Simulation summary

cubic Sr2CdWO6 | revTPSS | conventional cell volume (40 atoms) 565.9 Å³
Sr2IrCd (Cm) | hybrid DFT (HSE06) | conventional cell volume 288.6 Å³ | number of atoms in the cell 8 | volume per atom 36.07 Å³
WC-type tantalum nitride | DFT (r2SCAN) | conventional cell volume (2 atoms) 21.63 Å³
Ba3V6O17(O2) (P1) | DFT (r2SCAN) | conventional cell volume (Z = 2) 859.0 Å³ | volume per atom 15.34 Å³
CdI2-type germanium diiodide (P-3m1) | r²SCAN+D3 | conventional cell volume 107.6 Å³ | number of formula units Z 1 | volume per atom 35.88 Å³
Ca2Sc3Pt4 (P21/c) | DFT (r2SCAN) | conventional cell volume (18 atoms) 374.4 Å³
CuCrSe2 (copper chromium diselenide) (R3m) | MACE-MPA-0 (machine-learned potential) | conventional cell volume (hexagonal axes) 236.1 Å³ | number of atoms in the cell 12
Ta4Mo5 (P-3m1) | DFT (PBEsol) | conventional cell volume (9 atoms) 145.9 Å³
NaLiTa2O6 (R32) | DFT (PBEsol) | conventional cell volume (hexagonal axes) 338.9 Å³ | number of formula units Z 3
SrSc2S4 (Cmcm) | MACE-MPA-0 (machine-learned potential) | conventional cell volume 613.0 Å³ | number of atoms in the cell 28
Mn2Fe2CoPd2Ni (Fmmm) | DFT (PBEsol) | conventional cell volume (32 atoms) 398.7 Å³
Ti3PtN (Pm-3m) | DFT (PBEsol) | conventional cell volume 66.62 Å³ | number of formula units Z 1
NaCl-type vanadium monoxide | PET-MAD-S 1.6 (machine-learned potential) | conventional cell volume (8 atoms) 72.19 Å³
BaAgScS3 (Pnma) | DFT (r2SCAN) | conventional cell volume (Z = 4) 557.0 Å³ | volume per atom 23.21 Å³
NbGe2 (niobium digermanide) (I4/mmm) | BEEF-vdW | conventional cell volume (Z = 2) 99.61 Å³ | volume per atom 16.60 Å³
Ca2ZnNAs (P2_1/m) | DFT (PBEsol) | conventional cell volume (Z = 2) 190.9 Å³
HfTi4S4Se6 (P3m1) | r²SCAN+D3(BJ) | conventional cell volume 320.5 Å³ | number of formula units Z 1
Ti2TaCo3 (Cm) | PET-OMat-S (machine-learned potential) | conventional cell volume 328.1 Å³ | number of formula units Z 4
Hf3ZrS8 (C2/m) | rev-vdW-DF2 | conventional cell volume 549.9 Å³ | number of atoms in the cell 24
Mg2Pt9Au (P4/mmm) | DFT (PBEsol) | conventional cell volume 181.5 Å³ | number of formula units Z 1
Ba2IrO4 (I4/mmm) | HSE12+SOC | conventional cell volume (14 atoms) 212.8 Å³
Ba2MgO3 (Immm) | PBEsol+D3(BJ) | conventional cell volume (Z = 2) 198.2 Å³
HgBe3S4 (Cm) | SevenNet-0 (machine-learned potential) | conventional cell volume (Z = 2) 278.8 Å³ | volume per atom 17.42 Å³
K3Ag3Sb2 (R-3m) | r²SCAN+rVV10 | conventional cell volume (hexagonal axes, Z = 3) 722.4 Å³